{"compound": "AuAlTe₂", "space_group": "#72", "method": "r2SCAN+rVV10", "energy above hull [meV/atom]": 7, "cohesive energy [eV/atom]": 3.48, "density [g/cm³]": 6.80, "formation energy with spin-orbit coupling [eV/atom]": -0.318}
{"compound": "Sc₂Se₃", "space_group": "#12", "system": "evaluated at temperature T = 600 K", "method": "DFT (r2SCAN)", "median free path (heat carriers) [nm]": 17, "median speed (heat carriers) [km/s]": 2.4, "median lifetime (heat carriers) [ps]": 6.6}
{"compound": "CsGeBi", "space_group": "#20", "system": "(111) facet", "method": "DFT (r2SCAN)", "surface energy [J/m2]": 0.17}
{"compound": "Ag₂HgGeSe₂S₂", "space_group": "#7", "system": "neutral Ag vacancy (VAg)", "method": "DFT (r2SCAN)", "change of the net moment by a vacancy [μB]": 0.00}